Computed values

PdPtNi2Si4 (P1, no. 1), P1 atomic arrangement with 33% mixed pairs by optB88-vdW (remark: doubtful: it includes the strain energy of another functional's geometry) => relative energy E_rel (reference: Pm ordering) -1.303 meV/atom